Computed values

When ZnLiPO4 (No. 82) is calculated with DFT-r2SCAN, the cell volume V (14 atoms) is 164.8 Å³. We ran DFT-r2SCAN on Os5Re4B (No. 10) and found that its cell volume is 538.8 Å³, its number of atoms in the cell is 40 and its volume per atom is 13.47 Å³. We ran DFT-r2SCAN on Sr2Ge3O8 (P-3) and found that its volume of the unit cell (Z = 1) is 187.2 Å³. When Ba3B2O6 (No. 167) is calculated with DFT-r2SCAN, the conventional cell volume (hexagonal axes) is 1060 Å³, the number of atoms in the cell is 66 and the volume per atom is 16.06 Å³.